DFT results

compound & space group & case & theory & remark & result \\
\hline
hexagonal scandium zinc telluride Sc6ZnTe2(10-10) surface & P-62m & 20.0 Å thin film & HSE & doubtful: it includes the strain energy of another functional's geometry & surface formation energy 0.87 J/m² \\
pyroxene CaZnGe2O6 & - & calculated at 300 K & r²SCAN & - & a-axis lattice thermal conductivity 3.8 W m-1 K-1; κL,b 3.1 W m-1 K-1; c-axis phonon thermal conductivity kph 5.2 W m-1 K-1 \\
BaPb2Ag3O6 & C2/m & - & HSE & - & calculated band gap 0.00 eV \\
monoclinic BiAsSe3 & P2_1/m & mobile holes (h⁺) & HSE06 + SOC & - & S at carrier concentration 1e+18 cm⁻³ and T = 300 K 414 μV/K; S at carrier concentration 1e+19 cm⁻³ and T = 300 K 224 μV/K; S at carrier concentration 1e+20 cm⁻³ and T = 300 K 76 μV/K \\
tetragonal Ag4Cu intermetallic & I4/m & (101) facet, 10.0 Å thin film & LDA & - & vacuum work function 4.45 eV \\
MgHF3 & P21/m & - & r2SCAN+rVV10 & - & average Bader charge of Mg 1.79 e; average Bader charge of H 0.75 e; average Bader charge of F -0.85 e \\
tetragonal ZnSbAs & P4_12_12 & - & HSE & - & calculated band gap 1.38 eV \\
wurtzite GaN & P63mc & Zn on Ga's site next to a vacancy of Ga & HSE & Zn_Ga–v_Ga(-4) may not be converged; Zn_Ga–v_Ga can rearrange into a lower defect & Eb (Zn(Ga)^-1 + v(Ga)^-3 ⇌ (Zn(Ga)-v(Ga))^-4, energy released on pairing) -1.45 eV \\